P-4m2 InGaSb2(100) [zincblende (110)] on Pnma PbBr2(100) was studied in r²SCAN+rVV10, where its work of separation W_sep equals 0.49 J/m2, its minimum atom–atom distance between film and substrate equals 2.50 Å and its interface dipole Δ equals -0.51 eV.
A S-on-Se antisite (SSe) in ordered ZnSe0.5S0.5 in P-4m2 (growth conditions most conducive to defect formation) was studied in r²SCAN with HSE06 band edges, where its formation energy ΔE_f with the Fermi level at the center of the bandgap equals -0.05 eV.